Q: What does DFT (PBE) give for K6Na3MnSb4 (space group P63/mmc)?
A: The magnetic moment per formula unit is 0.00 μB.

Q: What does DFT (r2SCAN) give for Co₂B (space group I4/mmm) (remark: another spin order may be lower)?
A: The magnetic moment is 2.09 μB/formula unit.

Task: estimate the DFT (PBEsol) result for Mn₂Pt₃ (space group I4/mmm) (remark: not the ground state).
Answer: magnetic moment 8.26 μB per formula unit

Q: What does DFT (r2SCAN) give for BaMnSn (space group P4/nmm)?
A: The total magnetic moment is 0.00 μB per formula unit.

Task: estimate the DFT (r2SCAN) result for SmCoSi₂ (space group Cmcm) (remark: 4f moments left out).
Answer: net magnetic moment per formula unit 0.00 μB

Q: What does r2SCAN+rVV10 give for Li4Lu5Po8Te2 (space group P-3m1)?
A: The magnetic moment is 0.00 μB per formula unit.

Task: estimate the hybrid DFT (HSE06) result for BaCd(SO₄)₂ (space group P3̄).
Answer: magnetic moment per formula unit 0.00 μB

Task: estimate the DFT (LDA) result for L12 MnPt₃.
Answer: total spin moment per formula unit 4.15 μB

Task: estimate the DFT (PBEsol) result for MnTeO3 (space group P21/c) (remark: not the ground state).
Answer: total magnetic moment 5.0 μB/formula unit

Q: What does DFT (r2SCAN) give for MgMn₆Ge₆ (space group Cmmm) (remark: the magnetic order is undecided)?
A: The magnetic moment is 0.00 μB/formula unit.

Q: What does HSEsol give for SrPbSe2 (space group Fd-3m)?
A: The net magnetic moment is 0.00 μB/formula unit.

Task: estimate the DFT (PBEsol) result for SrGeB2Se6 (space group P32).
Answer: net magnetic moment 0.00 μB/formula unit